Computed values

AgCd2AlS4 (space group I-42m), electron carriers | HSE06 with spin–orbit coupling | Seebeck coefficient at 300 K (doping 1e+18 per cm³): -296 μV/K | Seebeck coefficient at 300 K (doping 1e+19 per cm³): -123 μV/K | Seebeck coefficient at 300 K (doping 1e+20 per cm³): -32 μV/K
ScTi7 (space group P-6m2) | LDA | density of states within about 0.4 eV of the Fermi level: 1.141 states/eV per atom | energy of mixing from Ti and Sc in the P63/mmc structure: 23.54 meV/atom
TaNbInC (space group P-3m1) | r²SCAN | unscreened plasma energy of free electrons: 4.32 eV | least unscreened plasma energy over polarisations: 3.03 eV | lowest plasmon: 17.76 eV | sunlight absorbed by an opaque piece: 47 % | daylight through a 10 nm film: 25 % | width of hyperbolic range: 0.00 eV
Ca2ZrTiO6 (space group P21/c) | r²SCAN | hole mass (normal to the ab plane): 2.7 m_e | hole mass (along a): 3.9 m_e | hole mass (along b): 5.0 m_e
PrNi12B6 (space group Cmc21) | r²SCAN | plasma frequency: 2.37 eV | rms Fermi velocity: 2.16 ×10⁵ m/s | resistivity times mean free path: 21.0 ×10⁻¹⁶ Ω m² | lowest plasma frequency: 1.51 eV | highest plasma frequency: 3.06 eV | resistivity times mean free path along best axis: 14.2 ×10⁻¹⁶ Ω m²
Ca2NI (space group P63/mmc), 1.5 GPa | r²SCAN | volume: 22 Å³ per atom
potassium hexafluoromolybdate(III) (K3MoF6) (space group Fm-3m) | r2SCAN+U shifted to the HSE06 gap | onset of direct absorption at 10 per μm: 7.95 eV | direct absorption at 589 nm: 0.00 per μm | efficiency of an ideal solar cell 0.5 μm thick by direct absorption: 0.0 %
Li16Ba3Te11 (space group P4/mmm) | r2SCAN+rVV10 | volume: 26 Å³ per atom
AlVO3 (space group R3c) | HSE | formation energy: -2.9 eV per atom
Mg4Pt2Ag (space group R-3m), Ni at the Ag position, 1 out of 4 | HSE | density of states within about 0.4 eV of the Fermi level: 0.304 states/eV per atom
LaMg7Al5 (space group Imm2) | r²SCAN | mean Bader basin volume (La): 27.0 Å³ | mean Bader basin volume (Al): 34.6 Å³
Y2Cu3Si (space group Pmm2) | r²SCAN | elastic constant (C44): 43.4 GPa | elastic constant (C55): 32.5 GPa | elastic constant (C66): 46.3 GPa
Mg2Ta2VO8 (space group C2/c) | r2SCAN+U | elastic constant (C11): 227 GPa | elastic constant (C12): 112 GPa | elastic constant (C13): 100 GPa | elastic constant (C22): 263 GPa | elastic constant (C23): 110 GPa | elastic constant (C33): 278 GPa
Na2Se3 (space group Pnma), N on Se's site, site 4c at 0.38 0.25 0.2, in the growth that favours it most | r2SCAN with HSE06 band edges (remark: further charges may be stable) | formation energy with Fermi level in mid gap: 3.47 eV
Ta2In (space group I4/mmm) | r²SCAN | lowest optical phonon at the zone centre (negative if imaginary): 145.0 cm⁻¹
RbCuAu2S2 (space group C2/m) | r2SCAN+rVV10 | elastic constant (C11): 49.0 GPa | elastic constant (C12): 16.2 GPa | elastic constant (C13): 17.3 GPa | elastic constant (C22): 36.8 GPa | elastic constant (C23): 15.1 GPa | elastic constant (C33): 19.6 GPa
ScCoRuSi (space group F-43m) | r²SCAN | wavelength (dip in reflectance): 520 nm | reflectance (dip in reflectance): 39 %
Cd4Hg2S4TeSe (space group P1), +1.5% biaxial strain in the (001) plane | HSE | calculated band gap: 1.1 eV
CaLa2Ni6Pt3 (space group R-3m) | r²SCAN | quadrupole coupling size (La): 15.8 MHz | highest NQR line (La): 3.38 MHz | field gradient Vzz (Ni): -1.88 ×10²¹ V/m² | field gradient's asymmetry (Ni): 0.87 | quadrupole coupling size (Ni): 7.36 MHz | highest NQR line (Ni): 4.12 MHz
AgCdAlTe3 (space group I-42d) | r2SCAN+rVV10 | calculated band gap: 1.4 eV
diamond-cubic germanium (space group Fd-3m), O–Bi defect pair (O(i)–Bi(Ge)) | HSE (remark: the host may rearrange around Bi_Ge–O_i(-1)) | binding energy (positive if they attract) (Fermi level at the conduction band's bottom): 0.00 eV
In4SnO8 (space group C2/m), -2.4% uniaxial deformation along [001] | MACE-MPA-0 (machine-learned potential) | volume: 15 Å³ per atom
C18H24CuN2O16S2 (space group P-1) | r2SCAN+rVV10 | quadrupole coupling size (Cu): 97.1 MHz | highest NQR line (Cu): 48.5 MHz | field gradient Vzz (S): 3.14 ×10²¹ V/m² | field gradient's asymmetry (S): 0.20 | quadrupole coupling size (S): 5.27 MHz | highest NQR line (S): 2.65 MHz
ordered Hf0.5Zr0.5O2 (space group P21/c) | r²SCAN | shear modulus: 104 GPa | Young's modulus: 269 GPa | Poisson ratio: 0.30 | density: 7.27 g/cm³ | hydrostatic bulk modulus: 216 GPa | universal anisotropy index: 1.7